r²SCAN predicts that Ga3Co2Ca (space group P6/mmm) has a bulk modulus of 100 GPa.